First-principles data

Ziman's formula (on r2SCAN's electron-phonon coupling, with PBEsol's spin-orbit correction) run on tetragonal WSi2 [I4/mmm] finished: d ln ρe-ph/dT at T = 300 K (r2SCAN, SOC-corrected where applicable) = 0.420 % per K